First-principles data

| Compound | Space group | Functional | Remark | Result |
|---|---|---|---|---|
| GaGeS | P3̄m1 | r2SCAN+rVV10 | - | net magnetic moment 0.00 μB per formula unit |
| Li2Rh3As | P-3m1 | DFT-r2SCAN | - | total magnetic moment per formula unit 0.00 μB |
| Ba₂Pt₂In | C2/c | DFT-r2SCAN | - | net magnetic moment 0.00 μB/formula unit |
| ZnC2Se2O6F6 | R-3 | HSE06+D3 | - | total magnetic moment per formula unit 0.00 μ_B |
| BaSrZnTe₃ | Pnma | DFT-r2SCAN | - | total magnetic moment per formula unit 0.00 μ_B |
| Au2ZrAl | Fm-3m | DFT-r2SCAN | - | magnetic moment 0.00 μB per formula unit |
| CdZn₅Se₃S₃ | P1 | DFT-HSE06 | - | magnetic moment 0.00 μB/formula unit |
| Ti3Rh2Ag | P4/mmm | DFT-PBEsol | another spin order may be lower | net moment per formula unit 0.66 μB |